Task: estimate the r2SCAN+D4 result for brown phase BaNd2CuO5 (remark: 4f levels left out).
Answer: calculated direct band gap 2.50 eV

Task: estimate the HSE06 hybrid DFT result for the potassium yttrium cadmium selenide KYCdSe3 in Cmcm, orthorhombic.
Answer: calculated direct band gap 3.00 eV, calculated band gap including spin-orbit coupling 2.87 eV and calculated minimum direct band gap with spin-orbit coupling 2.87 eV

Q: What does HSE06 hybrid DFT give for C26H34Cl2N6O4 in P-1?
A: The calculated direct band gap is 4.00 eV and the calculated band gap including spin-orbit coupling is 4.00 eV.

Q: What does HSE06 hybrid DFT give for the potassium cadmium manganese fluoride K3CdMn2F9 in P-3m1, trigonal?
A: The calculated direct band gap is 4.19 eV.

Q: What does HSE06 hybrid DFT give for the francium rhenium iodide Fr2ReI6 in Fm-3m, cubic?
A: The calculated direct band gap is 2.11 eV.

Q: What does HSE06 hybrid DFT give for Ag2CdSiSe3S in Pmn2_1, orthorhombic?
A: The calculated direct band gap is 1.76 eV.

Q: What does HSEsol give for the ytterbium chloride YbCl2 in Pbca, orthorhombic?
A: The calculated direct band gap is 3.39 eV.

Q: What does r2SCAN+U give for the bismuth iron oxide BiFeO4 in Pnc2, orthorhombic?
A: The calculated direct band gap is 0.77 eV.

Task: estimate the HSE06 hybrid DFT result for Ag3AsS4 in Pmn2_1, orthorhombic.
Answer: calculated direct band gap 1.57 eV

In the lab, GaP0.75As0.25 (alloy, F-43m) shows a band gap of 2.12 eV (300 K, indirect, single-crystal epitaxial film, optical measurement).
Q: What does r2SCANh give for Ga4AsP3 in P-43m?
A: The calculated direct band gap is 2.03 eV, the calculated band gap including spin-orbit coupling is 1.98 eV, the mass per unit volume is 4.47 g/cm^3 and the energy relative to the most stable decomposition products is 7 meV/atom.

Task: estimate the HSE06 hybrid DFT result for Zn5SeS4 in I-4m2.
Answer: calculated direct band gap 3.05 eV and calculated band gap including spin-orbit coupling 2.99 eV

Q: What does HSE06 hybrid DFT give for C6H10N20O6 in P-1, triclinic?
A: The calculated direct band gap is 2.73 eV and the calculated band gap including spin-orbit coupling is 2.71 eV.

Q: What does r2SCAN+rVV10 give for the calcium lead iodide Ca2PbI6 in R-3m, rhombohedral?
A: The calculated direct band gap is 2.96 eV and the calculated band gap including spin-orbit coupling is 2.03 eV.

Task: estimate the HSE06 hybrid DFT result for C12H9EuN2O8 in Cc, monoclinic.
Answer: calculated direct band gap 1.87 eV

Q: What does HSE06 hybrid DFT give for HfHSBr in R3m, rhombohedral?
A: The calculated direct band gap is 3.32 eV, the calculated band gap including spin-orbit coupling is 2.98 eV and the calculated minimum direct band gap with spin-orbit coupling is 3.21 eV.

Task: estimate the HSE06 hybrid DFT result for the silver iron aluminum telluride AgFe2AlTe4 in I-42m, tetragonal.
Answer: calculated direct band gap 2.26 eV

Task: estimate the HSE06 hybrid DFT result for Cs2Li4SbAs in Pmm2.
Answer: calculated direct band gap 1.31 eV, calculated band gap including spin-orbit coupling 1.27 eV and calculated minimum direct band gap with spin-orbit coupling 1.27 eV

Task: estimate the HSE06 hybrid DFT result for C15H12N2O4S in P-1, triclinic.
Answer: calculated direct band gap 2.40 eV and calculated band gap including spin-orbit coupling 2.38 eV

Task: estimate the HSE06 hybrid DFT result for Sr5Bi2O2 in Ima2.
Answer: calculated direct band gap 1.64 eV and calculated band gap including spin-orbit coupling 1.07 eV

Task: estimate the HSE06 hybrid DFT result for 12R-Rb2LiFeF6.
Answer: calculated direct band gap 4.84 eV

Experimentally, BaTiO3 (perovskite) has a band gap of 3.2 eV (approximate, undoped). Experimentally, BaTiO3 (tetragonal, P4mm) has a smallest direct gap of 3.05 eV (single crystal, 298 K, from k^2 extrapolation, optical absorption edge).
Q: What does GW (G₀W₀@r2SCAN) give for rhombohedral BaTiO3 in R3m, rhombohedral?
A: The calculated direct band gap is 4.65 eV, the quasiparticle renormalization factor Z at the VBM is 0.74, the quasi-particle pole strength at the conduction band bottom is 0.75, the calculated band gap including spin-orbit coupling is 4.24 eV and the calculated minimum direct band gap with spin-orbit coupling is 4.60 eV.

Task: estimate the HSE06 hybrid DFT result for the sodium uranium chloride NaUCl6 in C2/m, monoclinic.
Answer: calculated direct band gap 3.69 eV

Task: estimate the HSE06+D3 result for Be2SbI in I-42d, tetragonal.
Answer: calculated direct band gap 2.35 eV, calculated band gap including spin-orbit coupling 1.97 eV, mass per unit volume 4.95 g/cm^3 and energy relative to the most stable decomposition products 249 meV/atom

Q: What does HSE06 hybrid DFT give for Li5NAt2 in Immm, orthorhombic?
A: The calculated direct band gap is 2.90 eV, the calculated band gap including spin-orbit coupling is 2.49 eV and the calculated minimum direct band gap with spin-orbit coupling is 2.49 eV.

In the lab, MoSe2 (P63/mmc) shows a smallest direct gap of 1.42 eV (bulk).
Q: What does B3LYP give for 2H-MoSe2 (remark: it relaxed far from the starting structure)?
A: The calculated direct band gap is 2.15 eV.

Task: estimate the HSE06 hybrid DFT result for the cadmium beryllium sulfide Cd3BeS4 in I-42m, tetragonal.
Answer: calculated direct band gap 2.71 eV

Task: estimate the HSE06 hybrid DFT result for ScSi4B18C in C2/m.
Answer: calculated direct band gap 1.74 eV and calculated band gap including spin-orbit coupling 1.64 eV

Q: What does HSE06 hybrid DFT give for C24H28B2N16O2Sr in P-1, triclinic?
A: The calculated direct band gap is 5.53 eV and the calculated band gap including spin-orbit coupling is 5.50 eV.

Q: What does HSE06 hybrid DFT give for K4CuAgSb2 in C2/m?
A: The calculated direct band gap is 1.97 eV, the calculated band gap including spin-orbit coupling is 1.70 eV and the calculated minimum direct band gap with spin-orbit coupling is 1.95 eV.

Task: estimate the HSE06 hybrid DFT result for Y2CS in R-3m, rhombohedral.
Answer: calculated direct band gap 0.70 eV

Task: estimate the HSE06+D3 result for In2SnS in I-42d.
Answer: calculated direct band gap 0.45 eV, calculated band gap including spin-orbit coupling 0.36 eV, mass per unit volume 5.33 g/cm^3 and energy relative to the most stable decomposition products 118 meV/atom

Q: What does HSE06 hybrid DFT give for Rb2FeCrSe4 in Fddd?
A: The calculated direct band gap is 1.79 eV.